DFT results

| compound | space group | method | isobaric heat capacity C_p at 300 K (PBEsol) [J/(mol K)] | measured |
|---|---|---|---|---|
| ScTi2B6 | #191 | PBEsol, quasi-harmonic to first order, at constant pressure | 136.8 | - |
| InSn7 | P-43m | PBEsol, quasi-harmonic to first order, at constant pressure, with the electrons' part, if any | 196.0 | - |
| ThIr2Si2 | #139 | PBEsol, quasi-harmonic to first order, at constant pressure, with the electrons' part, if any | 115.0 | - |
| B2 YbZn | Pm-3m | PBEsol, quasi-harmonic to first order, at constant pressure, with the electrons' part, if any | 51.6 | - |
| U2NiGa6 | Fm-3m | PBEsol, quasi-harmonic to first order, at constant pressure, with the electrons' part, if any | 225.9 | - |
| rock-salt YbS | Fm-3m | PBEsol, quasi-harmonic to first order, at constant pressure, with the electrons' part, if any | 48.4 | - |
| Hf7Al6 | R-3m | PBEsol, quasi-harmonic to first order, at constant pressure, with the electrons' part, if any | 308 | - |
| RbKMgF4 | #107 | PBEsol, quasi-harmonic to first order, at constant pressure, with the electrons' part, if any | 162.4 | - |
| HgIn3Sb3Te | #160 | PBEsol, quasi-harmonic to first order, at constant pressure, with the electrons' part, if any | 195.2 | - |
| beta-MoB | #63 | PBEsol, quasi-harmonic to first order, at constant pressure | 37.8 | MoB (phase not stated): heat capacity = 39.2 J/(mol K) |
| MoGaB | Cmcm | PBEsol, quasi-harmonic to first order, at constant pressure, with the electrons' part, if any | 61.8 | - |
| rock-salt ScS | Fm-3m | PBEsol, quasi-harmonic to first order, at constant pressure, with the electrons' part, if any | 46.4 | - |
| BaSr | #221 | PBEsol, quasi-harmonic to first order, at constant pressure, with the electrons' part, if any | 52.6 | - |
| Y4MgRh6Ge6 | #229 | PBEsol, quasi-harmonic to first order, at constant pressure, with the electrons' part, if any | 411 | - |
| YB12 | #225 | PBEsol, quasi-harmonic to first order, at constant pressure, with the electrons' part, if any | 170 | - |
| RbOH | #36 | PBEsol, quasi-harmonic to first order, at constant pressure | 56.7 | - |
| Ra2Au3Ge5 | Ibam | PBEsol, quasi-harmonic to first order, at constant pressure, with the electrons' part, if any | 254 | - |
| Fe2VAl | #225 | PBEsol, quasi-harmonic to first order, at constant pressure | 86.8 | - |
| Hf6PtAl2 | P-62m | PBEsol, quasi-harmonic to first order, at constant pressure, with the electrons' part, if any | 222.3 | - |
| Zr8MoTc | #83 | PBEsol, quasi-harmonic to first order, at constant pressure | 250 | - |
| Al2BC | #166 | PBEsol, quasi-harmonic to first order, at constant pressure | 74.4 | - |
| filled skutterudite BaRu4Sb12 | - | PBEsol, quasi-harmonic to first order, at constant pressure, with the electrons' part, if any | 418 | - |
| Li3CuO2 | #72 | PBEsol, quasi-harmonic to first order, at constant pressure, with the electrons' part, if any | 119.4 | - |
| ZrGe | #63 | PBEsol, quasi-harmonic to first order, at constant pressure, with the electrons' part, if any | 48.0 | - |
| Ba7Ca | #229 | PBEsol, quasi-harmonic to first order, at constant pressure, with the electrons' part, if any | 208.0 | - |
| NiP3 | Im-3 | PBEsol, quasi-harmonic to first order, at constant pressure, with the electrons' part, if any | 86.4 | - |
| YZn2Al6P8 | P3m1 | PBEsol, quasi-harmonic to first order, at constant pressure, with the electrons' part, if any | 366 | - |
| MoAlB MAB phase | - | PBEsol, quasi-harmonic to first order, at constant pressure, with the electrons' part, if any | 58.5 | - |
| LaNiSb | #194 | PBEsol, quasi-harmonic to first order, at constant pressure, with the electrons' part, if any | 74.1 | - |
| perovskite YGaO3 | - | PBEsol, quasi-harmonic to first order, at constant pressure | 100.5 | - |
| C-type Er2Si2O7 | - | PBEsol, quasi-harmonic to first order, at constant pressure | 191 | - |
| GdScBe2Si2 | P-6m2 | PBEsol, quasi-harmonic to first order, at constant pressure | 125.4 | - |